r2SCAN+U gives Ba5Y8Mn4O21 (space group I4/m) a cell volume V (76 atoms) of 1107 Å³. DFT-r2SCAN gives Nb11Ni (space group Immm) a unit cell volume (24 atoms) of 417.2 Å³. DFT-r2SCAN gives BaRu2As2 (space group Fddd) a cell volume of 855.2 Å³ and a number of atoms in the cell of 40. DFT-PBEsol predicts that Au2PdInSn4 (space group P2/m) has a volume of the conventional unit cell of 185.6 Å³ and a number of atoms in the cell of 8. GAM predicts that Ca4Pt (space group P2/m) has a unit cell volume (5 atoms) of 184.7 Å³. DFT-r2SCAN gives CrPuO3 (space group Pnma) a unit-cell volume (20 atoms) of 228.0 Å³ and a volume per atom of 11.40 Å³. r2SCAN+rVV10 predicts that EuAl2Te4 (space group P4/nbm) has a cell volume V of 450.1 Å³, a number of formula units Z of 2 and a volume per atom of 32.15 Å³. DFT-r2SCAN gives HBO2 (space group R3) a volume of the unit cell (hexagonal axes) of 259.2 Å³ and a number of formula units Z of 9. r2SCAN+rVV10 gives NaBaP (space group P6_3/mmc) a unit cell volume (Z = 2) of 168.4 Å³. SevenNet-l3i5 (machine-learned potential) predicts that Y8FeSb3Te3Se (space group R-3m) has a cell volume V (hexagonal axes, Z = 3) of 1407 Å³. AFQMC predicts that CsCl-type SrO has a unit cell volume (Z = 1) of 29.64 Å³. DFT (LDA) gives Mn7SiO12 (space group I4_1/acd) a cell volume (160 atoms) of 1558 Å³.